- Al in Fm-3m, -0.5% biaxial strain in the (110) plane: RPBE (remark: doubtful: the k-mesh, or the interpolation on it, may be too coarse) E<sub>strained</sub> − E<sub>unstrained</sub> -0.004 meV/atom, mean biaxial stress (tension positive) -0.356 GPa
- aluminum nitride (AlN), +1.5% uniaxial deformation along [11-20]: PET-MAD-S 1.6 (machine-learned potential) E<sub>strained</sub> − E<sub>unstrained</sub> 2.391 meV/atom, uniaxial stress σ (positive in tension) 4.813 GPa
- SiGe in P-6m2, -3.6% biaxial strain in the (10-10) plane: rSCAN E<sub>strained</sub> − E<sub>unstrained</sub> 38.09 meV/atom, mean biaxial stress (tension positive) -8.148 GPa
- AlB2N2P in P3m1, +1.5% biaxial strain in the (0001) plane: PET-OMat-S (machine-learned potential) E<sub>strained</sub> − E<sub>unstrained</sub> 5.907 meV/atom, mean biaxial stress (tension positive) 6.363 GPa
- Fe<sub>2</sub>Co<sub>3</sub>Ni<sub>3</sub> in P4mm, No. 99, +4.5% equibiaxial strain in (110), other strain components zero: EAM (force field) E<sub>strained</sub> − E<sub>unstrained</sub> 45.24 meV/atom, mean biaxial stress (tension positive) 12.72 GPa
- BaMg2Sb2 in P-3m1, +0.8% biaxial strain in the (0001) plane: PBE+D3 E<sub>strained</sub> − E<sub>unstrained</sub> 1.077 meV/atom, mean biaxial stress (tension positive) 0.657 GPa
- rutile SnO2 in P42/mnm, -3% biaxial strain in the (001) plane, other dimensions held: PBEsol E<sub>strained</sub> − E<sub>unstrained</sub> 30.77 meV/atom, mean biaxial stress (tension positive) -14.04 GPa
- ordered CdS<sub>0.875</sub>Se<sub>0.125</sub> in P3m1, No. 156, +4.5% strain along [1-100], no Poisson relaxation: LDA (remark: doubtful) E<sub>strained</sub> − E<sub>unstrained</sub> 13.58 meV/atom
- ordered Cd<sub>0.25</sub>Zn<sub>0.75</sub>O in P3m1, No. 156, (0001)-plane biaxial strain: -0.75%: LAK (remark: doubtful: it includes the strain energy of another functional's geometry) E<sub>strained</sub> − E<sub>unstrained</sub> 5.206 meV/atom
- fluorite cadmium fluoride, -3% strain along [001], no Poisson relaxation: PET-MAD-S 1.6 (machine-learned potential) E<sub>strained</sub> − E<sub>unstrained</sub> 7.320 meV/atom, uniaxial stress σ (positive in tension) -6.185 GPa
- dhcp silver, (0001)-plane biaxial strain: -1.5%: r2SCAN (remark: doubtful) E<sub>strained</sub> − E<sub>unstrained</sub> 4.373 meV/atom
- K2NiF4-type barium orthostannate, +1.6% strain along [001], no Poisson relaxation: PET-OMat-S (machine-learned potential) E<sub>strained</sub> − E<sub>unstrained</sub> 2.272 meV/atom, uniaxial stress σ (positive in tension) 2.548 GPa